First-principles data

r2SCAN+rVV10 run on CaLa4ON4 (R3m) finished: volume of the conventional unit cell (hexagonal axes) = 532.2 Å³, number of formula units Z = 3
MACE-MPA-0 (machine-learned potential) run on La2FeTiSe6 (Fm-3m) finished: unit cell volume (Z = 4) = 918.9 Å³
rigid-ion Morse (force field) run on BaCu2O2 (I41/amd) (remark: doubtful: it relaxed to a cell whose proportions differ from the given one's by over 8%) finished: unit cell volume = 321.0 Å³, number of atoms in the cell = 20
SevenNet-0 (machine-learned potential) run on Hf6C3N2O (C2/m) finished: volume of the conventional unit cell = 292.1 Å³, number of atoms in the cell = 24
r2SCAN meta-GGA run on LaScCuNi3 (P3m1) finished: volume of the unit cell (6 atoms) = 102.5 Å³, volume per atom = 17.09 Å³
DFT-LDA run on V2MoFe (Fm-3m) finished: cell volume V (Z = 4) = 196.5 Å³
r2SCAN meta-GGA run on PtSnTe (P213) finished: unit cell volume (12 atoms) = 280.3 Å³, volume per atom = 23.36 Å³
r2SCAN meta-GGA run on Y5Mg3 (P4/mmm) finished: unit cell volume (8 atoms) = 235.2 Å³
MS-B86bl run on Pd2AuAl (P4/mmm) finished: conventional cell volume (4 atoms) = 59.96 Å³, volume per atom = 14.99 Å³
DFT (PBEsol) run on Hf2TiRh (P4/mmm) finished: cell volume V = 71.35 Å³, number of formula units Z = 1
HSE06 hybrid DFT run on Sr2ZrPbO6 (C2/m) finished: cell volume V (Z = 2) = 283.4 Å³
rev-vdW-DF2 run on Ge2Au2Te5 (P-3m1) finished: volume of the unit cell (Z = 1) = 239.0 Å³, volume per atom = 26.56 Å³